First-principles data

1. monoclinic Sc₄AsPSe₂ (P2/m): r2SCAN meta-GGA number of electrons in occupied 3p states per P atom 4.1, centre of gravity of the occupied P 3p states with respect to the Fermi energy -3.62 eV, number of electrons in occupied 4p states per Se atom 4.8, centre of gravity of the occupied Se 4p states with respect to the Fermi energy -4.72 eV
2. Ca2Mg2SeS3 (Amm2): SevenNet-0+D3(BJ) (machine-learned potential) volume 22.3 Å3/atom
3. monoclinic Ca₃Al₂P₄ (C2/c): r2SCAN meta-GGA incompressibility 62 GPa
4. orthorhombic Bi₃GaS₆ (Cmc2₁), sulfur-on-gallium antisite: r2SCAN+rVV10 with HSE06 band edges FWHM at room temperature of the luminescence from electron capture by a centre of charge 0 0.32 eV
5. orthorhombic Ba₃Ti₂O₇ (Fmm2), hydrogen at an interstitial site: r2SCAN with HSE06 band edges (-/+) defect level above the top of the valence band 3.28 eV, (-/+) defect level below the bottom of the conduction band 0.59 eV
6. orthorhombic (H₃O)LiSO₄ (Pna2₁): r2SCAN meta-GGA maximum longitudinal piezoelectric coefficient e33* 0.13 C/m2, max. longitudinal piezo coefficient d 2.3 pC/N, largest shear component of the piezoelectric strain tensor 7.5 pC/N, absolute value of the hydrostatic piezoelectric modulus dh 4.0 pC/N, maximum g33 over all directions 41.8 mV m/N, largest thickness-shear coupling k² 1.6 %
7. tetragonal Sc₄HfN₄ (I4/m): r2SCAN meta-GGA σ_abs/V for a small spherical nanoparticle in water at λ = 400–700 nm 25 μm²/μm³, σ_abs/V for a small spherical nanoparticle in water at λ = 700–1350 nm 9.7 μm²/μm³
8. hexagonal Ba₃(BO₃)As (P6₃/mmc): r2SCAN meta-GGA rms displacement of O along c at 298 K 0.137 Å, 298 K rms displacement ⟨u_⊥c²⟩^(1/2) of oxygen atoms 0.086 Å
9. monoclinic Ca₆As₂PI₃ (C2/m): r2SCAN+rVV10 calculated direct gap Eg,dir with spin-orbit coupling included 2.10 eV
10. tetragonal ScCrRh₆ (P4/mmm): r2SCAN meta-GGA N_3d(EF) of Sc in states/(eV·Sc atom) 0.34, N_3d(EF) of Cr in states/(eV·Cr atom) 1.10, N_4d(EF) of Rh in states/(eV·Rh atom) 0.85
11. monoclinic Ca₈NiAu₂ (C2/m): r2SCAN meta-GGA CIELAB lightness 85, color coordinate a* -1, b* 2, C*ab 2
12. orthorhombic CoPS (Pca2₁): r2SCAN shifted to the HSE06 gap n(0) 3.78, clamped-ion dielectric permittivity ε(∞) 14.3, real part of the complex refractive index at 589 nm 4.41, static electronic birefringence 0.009, birefringence value (Δn) at λ = 589 nm 0.029, photon energy at which the direct absorption coefficient reaches 1 μm⁻¹ 2.55 eV